crystal	space group	case	method	result
barium calcium scandium fluoride BaCaSc2F10	I4/mmm, #139	at a temperature of 300 K	DFT (r2SCAN)	cubic anharmonic force as a percentage of the harmonic force at classical thermal displacements 16; % of heat-carrying phonon scattering from 4ph processes 10; tunnelling contribution as a percentage of thermal conductivity 31
barium lanthanum platinum oxide BaLa2PtO5	P4/mbm, #127	at a temperature of 300 K	DFT (r2SCAN)	κL,a 2.5 W/(m·K); lattice thermal conductivity κl in the b direction 2.5 W/(m·K); κph ∥ c 2.8 W/(m·K)
BaSrMgWO6	F-43m	-	DFT (r2SCAN)	electron Fröhlich coupling constant 3.58; polaron binding energy for electrons 237 meV; electron-polaron mass m_pol 3.3 m_e; dimensionless Fröhlich hole–phonon coupling constant 4.42; polaronic binding energy of a hole 296 meV; effective mass of the hole polaron 6.7 m_e
magnesium titanium oxide MgTi2O5	Cmc21, #36	conduction electrons	HSE06 + SOC	maximum PF/τ at room temperature 13 ×10¹⁰ W/(m K² s); maximum PF/τ at 600 K 26 ×10¹⁰ W/(m K² s); maximum PF/τ at 900 K 33 ×10¹⁰ W/(m K² s)
yttrium scandium copper germanide YScCu2Ge2	P-3m1, #164	-	DFT (r2SCAN)	Cu–Ge nearest-neighbor distance 2.41 Å; Sc–Cu nearest-neighbor distance 2.83 Å; Y–Ge nearest-neighbor distance 3.05 Å
Mn3Nb(PO4)4	P1, #1	-	r2SCAN+U	P–O nearest-neighbor distance 1.46 Å; Mn–O nearest-neighbor distance 1.87 Å; Nb–O nearest-neighbor distance 1.88 Å
Ca2Pd5Cu5	Pmmm	-	DFT (r2SCAN)	unscreened Drude plasma energy 4.84 eV; minimum unscreened ħω_p over polarizations 4.51 eV; lowest bulk plasmon energy 7.24 eV; negative of the ratio of the real to the imaginary part of the permittivity at 633 nm 0.38; solar energy absorption of an opaque layer 40 %; T_lum (film thickness 10 nm) 33 %
NbRh2Au intermetallic	Pmmn, #59	-	DFT (r2SCAN)	lightness (L*) 81; CIELAB red-green coordinate a* 1; CIELAB b* -1; colour coordinate C* (CIELAB) 1